According to r2SCAN+U+rVV10, NiUCl6 (C2/m) has an in-plane hole mass of 12 mₑ, a DOS effective mass m*_DOS (holes) of 14 mₑ, an effective DOS N_v (T = 300 K) of 1.3e+21 cm^-3, an E(VB) − E(VB−1) in the spin channel of the valence-band maximum of 0.00 eV and an energy separation between the spin-up and spin-down valence-band maxima of 1.58 eV.